Simulation summary

r²SCAN run on Mg6ScCa (P4/mmm, no. 123) finished: E_above_hull = 51 meV per atom, cohesive energy (E_coh) = 2.06 eV atom⁻¹, DOS(EF) = 0.70 per eV per atom, Sommerfeld constant without mass enhancement = 13.12 mJ/(mol K²), mass density = 1.93 g/cc
r²SCAN run on Cd3Au2Cs2 (C2/m, no. 12) finished: E_above_hull = 3 meV per atom, cohesive energy (E_coh) = 1.88 eV atom⁻¹, DOS(EF) = 0.33 per eV per atom, Sommerfeld constant without mass enhancement = 5.39 mJ/(mol K²), mass density = 7.29 g/cc, formation enthalpy with spin-orbit coupling = -0.243 eV atom⁻¹
r²SCAN run on Ga4RhZr (Cmcm, no. 63) finished: E_above_hull = 107 meV per atom, cohesive energy (E_coh) = 4.27 eV atom⁻¹, DOS(EF) = 0.34 per eV per atom, Sommerfeld constant without mass enhancement = 4.74 mJ/(mol K²), mass density = 7.87 g/cc
r²SCAN run on BiPd15Y4 (P4/mmm, no. 123) finished: E_above_hull = 0.0 meV per atom, cohesive energy (E_coh) = 4.77 eV atom⁻¹, DOS(EF) = 0.24 per eV per atom, Sommerfeld constant without mass enhancement = 11.2 mJ/(mol K²), mass density = 10.45 g/cc, formation enthalpy with spin-orbit coupling = -0.741 eV atom⁻¹
r²SCAN+rVV10 run on BiSn2In (I-42d, no. 122) finished: E_above_hull = 101 meV per atom, cohesive energy (E_coh) = 2.95 eV atom⁻¹, DOS(EF) = 0.11 per eV per atom, Sommerfeld constant without mass enhancement = 1.00 mJ/(mol K²), mass density = 6.32 g/cc, formation enthalpy with spin-orbit coupling = 0.090 eV atom⁻¹
r²SCAN run on Au6Y2Ca (P6/mmm, no. 191) finished: E_above_hull = 79 meV per atom, cohesive energy (E_coh) = 4.22 eV atom⁻¹, DOS(EF) = 0.55 per eV per atom, Sommerfeld constant without mass enhancement = 11.61 mJ/(mol K²), mass density = 11.78 g/cc, formation enthalpy with spin-orbit coupling = -0.804 eV atom⁻¹
r²SCAN run on Zr5Si3Sb (P6_3/mcm, no. 193) finished: E_above_hull = 214 meV per atom, cohesive energy (E_coh) = 5.73 eV atom⁻¹, DOS(EF) = 0.34 per eV per atom, Sommerfeld constant without mass enhancement = 7.20 mJ/(mol K²), mass density = 6.25 g/cc, formation enthalpy with spin-orbit coupling = -0.726 eV atom⁻¹
r²SCAN run on Pt2Ba3O7 (Cc, no. 9) finished: E_above_hull = 85 meV per atom, cohesive energy (E_coh) = 4.96 eV atom⁻¹, DOS(EF) = 0.23 per eV per atom, Sommerfeld constant without mass enhancement = 6.5 mJ/(mol K²), mass density = 7.80 g/cc, formation enthalpy with spin-orbit coupling = -1.866 eV atom⁻¹ [lab value: Pt2Ba3O7 (hexagonal, P-62c): density 7.99 g/cm³]
r²SCAN run on Al10Fe2Hf (Cmcm, no. 63) finished: E_above_hull = 38 meV per atom, cohesive energy (E_coh) = 4.21 eV atom⁻¹, DOS(EF) = 0.23 per eV per atom, Sommerfeld constant without mass enhancement = 7.0 mJ/(mol K²), mass density = 4.87 g/cc, formation enthalpy with spin-orbit coupling = -0.241 eV atom⁻¹
r²SCAN run on Mg9YCa2 (R-3m, no. 166) finished: E_above_hull = 35 meV per atom, cohesive energy (E_coh) = 2.04 eV atom⁻¹, DOS(EF) = 0.56 per eV per atom, Sommerfeld constant without mass enhancement = 16.0 mJ/(mol K²), mass density = 2.03 g/cc
r²SCAN run on SnPd4Ti (C2/m, no. 12) finished: E_above_hull = 41 meV per atom, cohesive energy (E_coh) = 4.63 eV atom⁻¹, DOS(EF) = 0.52 per eV per atom, Sommerfeld constant without mass enhancement = 7.32 mJ/(mol K²), mass density = 10.42 g/cc, formation enthalpy with spin-orbit coupling = -0.569 eV atom⁻¹
r²SCAN run on In3RuLa2 (P6_3/mmc, no. 194) finished: E_above_hull = 66 meV per atom, cohesive energy (E_coh) = 4.08 eV atom⁻¹, DOS(EF) = 0.31 per eV per atom, Sommerfeld constant without mass enhancement = 4.32 mJ/(mol K²), mass density = 8.19 g/cc